DFT results

Ti2B2C (space group P63/mmc) | GGA-PBEsol | formation enthalpy: -1.03 eV per atom
TaAs (space group P63/mmc) | GGA-PBEsol | formation enthalpy: -0.53 eV per atom